Within r2SCAN meta-GGA, Na5PoO6 (#12) is found to have an energy above the ground-state hull of 55 meV/atom, a cohesive energy per atom of 3.44 eV per atom, an electronic density of states at the Fermi level N(E_F) of 0.50 per eV per atom, a band-structure Sommerfeld coefficient γ_band of 14.3 mJ/(mol K²), a volumetric mass density of 4.50 g/cm3 and an E_form (SOC) of -1.334 eV per atom. Within r2SCAN meta-GGA, YSc3Mg2 (#123) is found to have an energy above the ground-state hull of 56 meV/atom, a cohesive energy per atom of 3.27 eV per atom, an electronic density of states at the Fermi level N(E_F) of 1.04 per eV per atom, a band-structure Sommerfeld coefficient γ_band of 14.76 mJ/(mol K²) and a volumetric mass density of 2.98 g/cm3. Ti3CoBe8 (R3m) was studied in r2SCAN meta-GGA, where its energy above the ground-state hull equals 0.0 meV/atom, its cohesive energy per atom equals 4.36 eV per atom, its electronic density of states at the Fermi level N(E_F) equals 0.06 per eV per atom, its band-structure Sommerfeld coefficient γ_band equals 1.8 mJ/(mol K²) and its volumetric mass density equals 3.72 g/cm3. Within r2SCAN meta-GGA, Ba2NiRhSn4 (Amm2) is found to have an energy above the ground-state hull of 16 meV/atom, a cohesive energy per atom of 4.01 eV per atom, an electronic density of states at the Fermi level N(E_F) of 0.46 per eV per atom, a band-structure Sommerfeld coefficient γ_band of 8.56 mJ/(mol K²), a volumetric mass density of 7.15 g/cm3 and an E_form (SOC) of -0.607 eV per atom. Within r2SCAN meta-GGA, Sr3Pd2Au2Si4 (Immm) is found to have an energy above the ground-state hull of 0.0 meV/atom, a cohesive energy per atom of 4.31 eV per atom, an electronic density of states at the Fermi level N(E_F) of 0.48 per eV per atom, a band-structure Sommerfeld coefficient γ_band of 12.4 mJ/(mol K²), a volumetric mass density of 6.89 g/cm3 and an E_form (SOC) of -0.764 eV per atom. Rb4PdO4 (#12) was studied in r2SCAN meta-GGA, where its energy above the ground-state hull equals 21 meV/atom, its cohesive energy per atom equals 3.15 eV per atom, its electronic density of states at the Fermi level N(E_F) equals 0.28 per eV per atom, its band-structure Sommerfeld coefficient γ_band equals 5.85 mJ/(mol K²) and its volumetric mass density equals 4.51 g/cm3. Within r2SCAN meta-GGA, YCu (#221) is found to have an energy above the ground-state hull of 21 meV/atom, a cohesive energy per atom of 4.23 eV per atom, an electronic density of states at the Fermi level N(E_F) of 0.53 per eV per atom, a band-structure Sommerfeld coefficient γ_band of 2.52 mJ/(mol K²) and a volumetric mass density of 6.10 g/cm3. HfNi5P4 (Immm) was studied in r2SCAN meta-GGA, where its energy above the ground-state hull equals 75 meV/atom, its cohesive energy per atom equals 4.97 eV per atom, its electronic density of states at the Fermi level N(E_F) equals 0.49 per eV per atom, its band-structure Sommerfeld coefficient γ_band equals 11.6 mJ/(mol K²), its volumetric mass density equals 7.38 g/cm3 and its E_form (SOC) equals -0.656 eV per atom. YTi2Pt2 (#139) was studied in r2SCAN meta-GGA, where its energy above the ground-state hull equals 53 meV/atom, its cohesive energy per atom equals 5.94 eV per atom, its electronic density of states at the Fermi level N(E_F) equals 0.76 per eV per atom, its band-structure Sommerfeld coefficient γ_band equals 8.90 mJ/(mol K²), its volumetric mass density equals 9.64 g/cm3 and its E_form (SOC) equals -0.977 eV per atom. Within r2SCAN meta-GGA, Rh6IrCu (#12) is found to have an energy above the ground-state hull of 20 meV/atom, a cohesive energy per atom of 5.45 eV per atom, an electronic density of states at the Fermi level N(E_F) of 1.02 per eV per atom, a band-structure Sommerfeld coefficient γ_band of 19.28 mJ/(mol K²), a volumetric mass density of 13.37 g/cm3 and an E_form (SOC) of 0.003 eV per atom. Within r2SCAN meta-GGA, Fe6RhIr (#123) is found to have an energy above the ground-state hull of 13 meV/atom, a cohesive energy per atom of 5.22 eV per atom, an electronic density of states at the Fermi level N(E_F) of 0.29 per eV per atom, a band-structure Sommerfeld coefficient γ_band of 5.44 mJ/(mol K²), a volumetric mass density of 10.33 g/cm3 and an E_form (SOC) of -0.150 eV per atom. Within r2SCAN meta-GGA, Fe2Ga (P63/mmc) is found to have an energy above the ground-state hull of 92 meV/atom, a cohesive energy per atom of 4.09 eV per atom, an electronic density of states at the Fermi level N(E_F) of 0.63 per eV per atom, a band-structure Sommerfeld coefficient γ_band of 4.47 mJ/(mol K²) and a volumetric mass density of 7.97 g/cm3. Within r2SCAN+rVV10, Y4SbPSe2 (#10) is found to have an energy above the ground-state hull of 39 meV/atom, a cohesive energy per atom of 5.51 eV per atom, an electronic density of states at the Fermi level N(E_F) of 0.37 per eV per atom, a band-structure Sommerfeld coefficient γ_band of 6.96 mJ/(mol K²), a volumetric mass density of 5.54 g/cm3 and an E_form (SOC) of -1.870 eV per atom. Pd2PtSb (#123) was studied in r2SCAN meta-GGA, where its energy above the ground-state hull equals 86 meV/atom, its cohesive energy per atom equals 4.40 eV per atom, its electronic density of states at the Fermi level N(E_F) equals 0.79 per eV per atom, its band-structure Sommerfeld coefficient γ_band equals 7.44 mJ/(mol K²), its volumetric mass density equals 13.44 g/cm3 and its E_form (SOC) equals -0.270 eV per atom. Pd12Cu6Al (#148) was studied in r2SCAN meta-GGA, where its energy above the ground-state hull equals 33 meV/atom, its cohesive energy per atom equals 4.20 eV per atom, its electronic density of states at the Fermi level N(E_F) equals 0.63 per eV per atom, its band-structure Sommerfeld coefficient γ_band equals 28.3 mJ/(mol K²) and its volumetric mass density equals 10.64 g/cm3. ScCoZn (#62) was studied in r2SCAN meta-GGA, where its energy above the ground-state hull equals 121 meV/atom, its cohesive energy per atom equals 3.63 eV per atom, its electronic density of states at the Fermi level N(E_F) equals 0.53 per eV per atom, its band-structure Sommerfeld coefficient γ_band equals 3.78 mJ/(mol K²) and its volumetric mass density equals 6.07 g/cm3. SrNi3B (#74) was studied in r2SCAN meta-GGA, where its energy above the ground-state hull equals 28 meV/atom, its cohesive energy per atom equals 4.60 eV per atom, its electronic density of states at the Fermi level N(E_F) equals 0.39 per eV per atom, its band-structure Sommerfeld coefficient γ_band equals 4.55 mJ/(mol K²) and its volumetric mass density equals 6.22 g/cm3. La3Mg2Cu4 (#12) was studied in r2SCAN meta-GGA, where its energy above the ground-state hull equals 59 meV/atom, its cohesive energy per atom equals 3.54 eV per atom, its electronic density of states at the Fermi level N(E_F) equals 0.65 per eV per atom, its band-structure Sommerfeld coefficient γ_band equals 13.86 mJ/(mol K²) and its volumetric mass density equals 5.83 g/cm3. Within r2SCAN meta-GGA, UCoAl4 (#189) is found to have an energy above the ground-state hull of 25 meV/atom, a cohesive energy per atom of 4.44 eV per atom, an electronic density of states at the Fermi level N(E_F) of 0.53 per eV per atom, a band-structure Sommerfeld coefficient γ_band of 7.50 mJ/(mol K²), a volumetric mass density of 6.81 g/cm3 and an E_form (SOC) of -0.363 eV per atom. MgCrRh4In2 (P4/mmm) was studied in r2SCAN meta-GGA, where its energy above the ground-state hull equals 18 meV/atom, its cohesive energy per atom equals 4.44 eV per atom, its electronic density of states at the Fermi level N(E_F) equals 0.63 per eV per atom, its band-structure Sommerfeld coefficient γ_band equals 11.92 mJ/(mol K²) and its volumetric mass density equals 9.70 g/cm3. Within r2SCAN+U, Na2Mn2RhO6 (#12) is found to have an energy above the ground-state hull of 27 meV/atom, an electronic density of states at the Fermi level N(E_F) of 0.28 per eV per atom, a band-structure Sommerfeld coefficient γ_band of 7.2 mJ/(mol K²) and a volumetric mass density of 4.71 g/cm3. In experiments on Fe0.2Ni0.8 (alloy, fcc, Fm-3m), the density is 8.65 g/cm³ (298 K). Within r2SCAN meta-GGA, FeNi4 (#87) is found to have an energy above the ground-state hull of 44 meV/atom, a cohesive energy per atom of 4.72 eV per atom, an electronic density of states at the Fermi level N(E_F) of 1.01 per eV per atom, a band-structure Sommerfeld coefficient γ_band of 11.85 mJ/(mol K²) and a volumetric mass density of 8.95 g/cm3. Within r2SCAN meta-GGA, YMgSn2 (P4/mmm) is found to have an energy above the ground-state hull of 53 meV/atom, a cohesive energy per atom of 3.60 eV per atom, an electronic density of states at the Fermi level N(E_F) of 0.48 per eV per atom, a band-structure Sommerfeld coefficient γ_band of 4.56 mJ/(mol K²), a volumetric mass density of 5.91 g/cm3 and an E_form (SOC) of -0.509 eV per atom. YRh2Zn3 (#191) was studied in r2SCAN meta-GGA, where its energy above the ground-state hull equals 0.0 meV/atom, its cohesive energy per atom equals 3.83 eV per atom, its electronic density of states at the Fermi level N(E_F) equals 0.49 per eV per atom, its band-structure Sommerfeld coefficient γ_band equals 6.90 mJ/(mol K²) and its volumetric mass density equals 8.23 g/cm3.